Calculated properties

| Crystal | Symmetry | System | Functional | Remark | Result |
|---|---|---|---|---|---|
| α-quartz-type FePO4 | P3121 | start: r²SCAN | spin-polarised G₀W₀@r2SCAN | - | lowest empty d level relative to the conduction band minimum (G0W0 on top of r²SCAN) 0.00 eV |
| orthorhombic TlGa4I5 | Immm, #71 | - | r2SCAN+rVV10 | - | 6s orbital population per Tl atom (occupied states) 2.0; centre of gravity of the occupied Tl 6s states with respect to the top of the valence band -4.77 eV; 6p orbital population per Tl atom (occupied states) 1.0; 4s orbital population per Ga atom (occupied states) 1.9; centre of gravity of the occupied Ga 4s states with respect to the top of the valence band -4.01 eV; 4p orbital population per Ga atom (occupied states) 1.1 |
| monoclinic In2Ga3P5 | Cm, #8 | uniaxial strain ε = +1.2% along [010] | PBEsol | - | volume 22.2 Å3/atom |
| orthorhombic Sr2CuAl | Amm2, #38 | - | r²SCAN | - | first-neighbor distance r(Cu–Al) 2.43 Å; first-neighbor distance r(Sr–Al) 3.27 Å; first-neighbor distance r(Sr–Cu) 3.29 Å |
| SrHgBe2F8 | C2/m | - | r²SCAN | - | hole eff. mass (b direction) 7.7 m₀; effective mass of holes normal to the (100) plane 8.6 m₀ |
| Ge2AsTe6 | C2/c | interstitial S | r2SCAN+rVV10 | with one Te atom pushed out of its site | relaxation volume of one S interstitial 46.8 Å^3 |
| monoclinic ZrTiPd2 | P21/m, #11 | - | r²SCAN | metallic, and in good metals electrons carry most of the heat | bulk/shear modulus ratio 3.40; vl 4.86 km/s; shear-wave speed cs 2.23 km/s; average sound velocity 2.51 km/s; Debye temperature TD 291 K; theoretical minimum κL 0.78 W/mK |
| tetragonal Ba4Cd | I4/m, #87 | - | r²SCAN | - | lowest optical-branch frequency at the BZ center (negative for an imaginary mode) 40.45 cm^-1 |